At the HSE06 level, GeCu2O4 (Fddd) (+1% (110) biaxial strain) (remark: without LO-TO splitting) shows a highest phonon wavenumber at q = 0 (without LO–TO splitting) of 811 1/cm.
According to PET-OMat-S (machine-learned potential), In2PbTe4 (I422) (remark: without LO-TO splitting) has a highest phonon wavenumber at q = 0 (without LO–TO splitting) of 181 1/cm.
At the PBEsol level, SiSn (Cm) (at 3 GPa) (remark: without LO-TO splitting) shows a highest phonon wavenumber at q = 0 (without LO–TO splitting) of 476 1/cm.
At the PET-OMAD-S+D3(BJ) (machine-learned potential) level, Al2Cu2SSe3 (C2) (remark: without LO-TO splitting) shows a highest phonon wavenumber at q = 0 (without LO–TO splitting) of 424 1/cm.
According to r2SCAN, GeNb3O6 (P63/mcm) (remark: has imaginary modes; without LO-TO splitting) has a highest phonon wavenumber at q = 0 (without LO–TO splitting) of 665 1/cm.
At the r2SCAN level, AlGaZnSe4 (I-4) (remark: without LO-TO splitting) shows a highest phonon wavenumber at q = 0 (without LO–TO splitting) of 363 1/cm.
According to r2SCAN+rVV10, NbInO3 (R-3) (remark: without LO-TO splitting) has a highest phonon wavenumber at q = 0 (without LO–TO splitting) of 755 1/cm.
According to r2SCAN, Ga2BAs3 (P3m1) (remark: without LO-TO splitting) has a highest phonon wavenumber at q = 0 (without LO–TO splitting) of 641 1/cm.